Computed values

DFT-r2SCAN gives RuOs2 (space group Cmcm) a volume per atom of 14 A^3/atom.

DFT-r2SCAN gives the (113) surface of ZrMoAl6 (space group P4/mmm) a workfunction of 4.2 eV.

HSE06 with spin–orbit coupling gives GaZn2AgTe4 (space group I-42m, no. 121) an undoped a-axis Seebeck coefficient at 900 K of -465 μV K⁻¹ and an undoped c-axis Seebeck coefficient at 900 K of -459 μV K⁻¹.

N12 predicts that NaGeSb (space group R3m) has a bulk modulus of 28 GPa.

DFT-PBEsol gives FeBiNa2O4 (space group P2/m, no. 10) (on the lattice of Na2TlFeO4) a hole effective mass (harmonic mean over directions) of 0.663 m_0 and a maximum atom-resolved spin moment of 3.764 μ_B.

DFT-HSE06 predicts that antifluorite potassium sulphide has a unit-cell edge length a of 7.415 Å. Experimentally, K2S (Fm-3m) has a = 7.391 Å (antifluorite).

r²SCAN+rVV10 with HSE06 band edges predicts that a film of P6_3/mmc Ru(10-10) on R-3m RbHoS2(10-14), fit 2 (remark: this method failed a lab check: a barrier's change between two metals on one substrate; 4f levels left out) has a Schottky barrier to the conduction band of 0.972 eV and a Schottky barrier to the valence band of 2.18 eV.

DFT-r2SCAN predicts that AuRbH4 (space group C2/c, no. 15) has a mean Bader atomic volume of rubidium of 28.6 Å3, a mean Bader atomic volume of gold of 30.7 Å3 and a mean Bader atomic volume of hydrogen of 10.9 Å3.

HSEsol predicts that monoclinic boron sulfide has a formation energy per atom of -0.5 eV per atom. Experiment gives it a formation enthalpy of -252.3 kJ/mol, or -0.523 eV/atom (monoclinic, 298 K).

DFT-PBEsol gives Zr2Te (space group P6_3/mmc, no. 194) (on the lattice of Zr2Se) a frequency of the lowest Γ-point optical mode (negative values denote imaginary frequencies) of 73.98 cm⁻¹.

DFT-r2SCAN gives SrRu(BO3)2 (space group R-3) a mh* (ab plane) of 5.5 m_0 and an effective hole mass along the crystallographic c axis of 6.0 m_0.

DFT-r2SCAN gives Mn2SrAsP (space group I4mm, no. 107) (at 600 K) a phonon frequency at 50% of cumulative κ_lat (grain size 100 nm) of 66 cm⁻¹ and a phonon frequency at 90% of cumulative κ_lat (grain size 100 nm) of 173 cm⁻¹.

r²SCAN+rVV10 with HSE06 band edges predicts that the Al(111)/BeO(11−20) (wurtzite structure) interface has a Schottky barrier to the conduction band of 4.38 eV.

WC gives ZnLiCsO2 (space group I-4m2, no. 119) a formation energy per atom of -1.5 eV per atom.

r²SCAN+U predicts that FeSbO2F2 (space group C2/c) has a vibrational free energy at 50 K of 57 meV per atom, a vibrational free energy at 100 K of 55 meV per atom, a vibrational free energy at 200 K of 45 meV per atom, a vibrational free energy at 298 K of 26 meV per atom, a vibrational free energy at 600 K of -70 meV per atom and a vibrational free energy at 1000 K of -253 meV per atom.

DFT-HSE06 predicts that Mg2Be2SeTe3 (space group R3m, no. 160) has a θD^el of 255.8 K.